ZrSe2Cl12 (space group #43)
functional: r2SCAN+rVV10
Pugh's ductility index (B/G): 1.67
P-wave velocity VP: 2.92 km/s
transverse sound velocity: 1.69 km/s
average sound velocity: 1.87 km/s
ΘD: 187 K
lower limit of lattice thermal conductivity: 0.40 W/m-K

RbZn2HP2O8 (space group #2), vacant O site, atomic position 2i: 0.15, 0.61, 0.88
functional: DD-RSH-CAM
remark: further charges may be stable; From another starting structure this defect rearranged the whole cell, so a lower form exists, its energies are upper limits, and its levels may be wrong
(2+/0) defect level above the top of the valence band: 4.74 eV
(2+/0) defect level below the bottom of the conduction band: 4.41 eV

HfPu2Rb3Te6 (space group #12)
functional: r2SCAN+rVV10
bandgap calculated with spin–orbit coupling (SOC): 0.00 eV

Fe2CoPd5 (space group Pbam)
functional: r2SCAN
Fe atomic magnetic moment μ(Fe): 3.45 Bohr magnetons
Co atomic magnetic moment μ(Co): 2.13 Bohr magnetons